* Cu (111)–single-layer HfS<sub>2</sub> interface: r2SCAN+rVV10 unrelaxed work of separation W<sub>sep</sub> 0.943 J m-2, interlayer distance 2.28 Å, WF of the contact 4.97 eV, vacuum level shift on adding the 2D layer 0.0274 eV
* RbLiPbI4 (space group P21/m): r2SCAN+rVV10 centroid of the occupied I 5p PDOS (E<sub>VBM</sub> = 0) -1.21 eV
* V<sub>2</sub>Nb<sub>4</sub>C<sub>3</sub>, (10-10)-cut slab, about 9 Å thick ({11-20} on the underlying hexagonal axes), with W for the outermost Nb: HSE06 hybrid DFT calculated band gap 0.00 eV
* In4Sn3O12 (space group P1): r2SCAN meta-GGA (remark: signs depend on the cell's orientation) piezoelectric stress constant (e<sub>11</sub>) -0.28 C/m², piezoelectric stress constant (e<sub>12</sub>) 0.08 C/m², piezoelectric stress constant (e<sub>13</sub>) 0.11 C/m², piezoelectric stress constant (e<sub>14</sub>) -0.12 C/m², piezoelectric stress constant (e<sub>15</sub>) -0.04 C/m², piezoelectric stress constant (e<sub>16</sub>) 0.10 C/m²
* Cs2Pd3S4 (space group Fmmm): r2SCAN+rVV10 frequency of the highest phonon mode 359 cm⁻¹, average phonon wavenumber 176 cm⁻¹, Debye temperature θ<sub>D</sub> from the average phonon frequency 339 K, widest gap in the phonon density of states 47 cm⁻¹, zero-point energy 32.8 meV atom⁻¹, specific heat at constant volume at 298 K 0.291 J/(g K)
* HfNa<sub>3</sub>F<sub>7</sub> (space group Cm, No. 8): r2SCAN meta-GGA number of 5d electrons per hafnium atom in filled states 1.4, centroid of the occupied Hf 5d PDOS (E<sub>VBM</sub> = 0) -2.72 eV, number of 2p electrons per fluorine atom in filled states 5.7, centroid of the occupied F 2p PDOS (E<sub>VBM</sub> = 0) -1.52 eV
* Cu<sub>3</sub>BaS<sub>3</sub> (space group P6<sub>3</sub>/mmc, No. 194), no spin: r2SCAN+rVV10 calculated band gap 0.00 eV
* Ca<sub>6</sub>AsP<sub>2</sub>I<sub>3</sub> (space group C2/m, No. 12): r2SCAN+rVV10 E above hull 0.0 meV atom⁻¹, E<sub>coh</sub> 3.97 eV/atom, density 3.54 g/cm^3, E<sub>form</sub> (SOC) -1.641 eV/atom